Y₂Co₃NiP₄ (space group P4̄m2, No. 115) was studied in DFT-r2SCAN, where its C11 equals 272 GPa, its C12 equals 92.9 GPa, its C13 equals 110 GPa, its C33 equals 296 GPa, its C44 equals 105 GPa and its C66 equals 69.6 GPa. Within r2SCAN+SOC, Cs₄P₂Se₆·4H₂O (space group Pnnm, No. 58) is found to have a magnitude of the valence-band spin splitting of 0.00 meV, a linear spin-splitting coefficient for holes of 0.00 eV Å, a spin-orbit-induced spin splitting in the conduction band of 0.00 meV and a spin-splitting strength α in the conduction band of 0.00 eV Å. Within DFT-r2SCAN, the (0001) surface plane of ScCuGe (space group P6̄2m, No. 189) (Cu₃Ge₂-terminated, with Sc₃Ge beneath) is found to have a workfunction of 4.97 eV. Zr₂Ti₃Nb₂ (space group C2/m, No. 12) was studied in DFT-r2SCAN, where its magnitude of e²qQ/h at the Nb site equals 13.2 MHz and its highest-frequency Nb NQR line equals 2.07 MHz.